Computed values

| Formula | Space group | System | Method | Result |
|---|---|---|---|---|
| LaNiSn | Pnma, no. 62 | - | DFT (r2SCAN) | L* 74; redness (a*) 0.00; CIELAB b* -2; CIELAB chroma C* 2 |
| SrFe3O(PO4)3 | P21/m | at 600 K | r²SCAN+U | κph ∥ a 1.2 W m-1 K-1; lattice thermal conductivity along the b axis 2.2 W m-1 K-1; lattice thermal conductivity along the c axis 1.1 W m-1 K-1 |